Q: What does r²SCAN+rVV10 with HSE06 band edges give for K vacancy in K3Al2As3 (P21/m) (site 2e at 0.36 0.25 0.93, in the growth that favours it most) (remark: further charges may be stable)?
A: The formation energy for E_F in the middle of the band gap is -0.09 eV.

Task: estimate the r²SCAN result for Au₄Sn₃ (No. 220).
Answer: V/N 21 Å³ per atom

Q: What does r²SCAN+rVV10 give for Ho₂CdS₄ (No. 227) (600 K)?
A: The lattice thermal conductivity is 2.7 W/(m·K), the lattice contribution to thermal conductivity in the isotopically pure limit is 2.7 W/(m·K), the lattice contribution to the thermal conductivity with 100 nm grains is 1.5 W/(m·K), the lattice contribution to the thermal diffusivity is 1.6 mm²/s, the C_V per unit volume is 1.64 MJ/(m³ K) and the anharmonic linewidth/frequency (heat-capacity-weighted, %) is 3.8.

Task: estimate the r²SCAN+rVV10 result for Pt₂PTe₂ (No. 194).
Answer: Te 5p PDOS per atom integrated over occupied states 4.0 and mean energy of the filled tellurium 5p states measured from the Fermi level -4.09 eV

Q: What does r²SCAN+U give for Li₂CoMn₃O₈ (No. 166)?
A: The bulk modulus B is 124 GPa.

Q: What does HSE give for Li replacing Ca (Li_Ca) in CaCuSb (No. 194)?
A: The transition level ε(-/0) measured from the VBM is 0.00 eV and the transition level ε(-/0) measured down from the CBM is 0.29 eV.

Task: estimate the r²SCAN result for Mg₄AuSn₂ (No. 65).
Answer: EFG V_zz (Sn) -15.9 ×10²¹ V/m² and EFG asymmetry parameter η at the Sn site 0.91

Task: estimate the GGA-PBEsol result for CeSc₂In₃ (No. 123).
Answer: V/N 23 Å³ per atom